DFT results

crystal  space group  method  result
tetragonal SrRhCuAs2  #119  DFT-r2SCAN  magnitude of CQ(As) 70.6 MHz; highest nuclear quadrupole resonance frequency of arsenic 35.9 MHz
orthorhombic Cs8Sb2Te  #71  r2SCAN+rVV10  b-axis hole mass mh,b 1.2 mₑ; hole eff. mass (a direction) 1.4 mₑ; hole effective mass along c 4.3 mₑ
orthorhombic MgAg5  #65  DFT-r2SCAN  volume 17.4 A^3/atom
trigonal Sc4Cr2O9  #165  r2SCAN+U  largest atomic magnetic moment 2.43 μB; saturation magnetization 0.00 T; energy change from FM to the most stable non-FM ordering -12.1 meV per magnetic atom
monoclinic La3Ir4Ga2  #12  DFT-r2SCAN  N_5d(EF) of La in states/(eV·La atom) 0.53; N_4f(EF) of La in states/(eV·La atom) 0.065; N_5d(EF) of Ir in states/(eV·Ir atom) 0.44; N_4s(EF) of Ga in states/(eV·Ga atom) 0.046; N_4p(EF) of Ga in states/(eV·Ga atom) 0.49
orthorhombic Nb3V2Ru  #65  DFT-r2SCAN  Vzz(V) -1.32 ×10²¹ V/m²; asymmetry parameter of the electric field gradient at V 0.09; magnitude of CQ(V) 1.66 MHz; highest nuclear quadrupole resonance frequency of vanadium 0.356 MHz; Vzz(Ru) 5.78 ×10²¹ V/m²; asymmetry parameter of the electric field gradient at Ru 0.04
orthorhombic YFeCo  #74  DFT-r2SCAN  magnitude of CQ(Co) 38.0 MHz; highest nuclear quadrupole resonance frequency of cobalt 7.60 MHz
hexagonal Sb2Te  -  DFT-HSE06  calculated E_gap 0.00 eV